Compound  Space group  Theory  Result
AgAl4  R-3m, rhombohedral  MACE-MPA-0 (machine-learned potential)  unit cell volume (hexagonal axes, 15 atoms) 250.0 Å³
IrRh2  Immm, orthorhombic  r²SCAN  unit cell volume 83.16 Å³; number of atoms in the cell 6; volume per atom 13.86 Å³